Simulation summary

When UV(BO<sub>3</sub>)<sub>2</sub> (R-3) is calculated with r2SCAN+U, the unit cell volume (hexagonal axes, 30 atoms) is 332.4 Å³.
We ran hybrid DFT (HSE06) on K<sub>2</sub>NaAg<sub>3</sub>C<sub>6</sub> (C2/m) and found that its unit cell volume (24 atoms) is 551.4 Å³.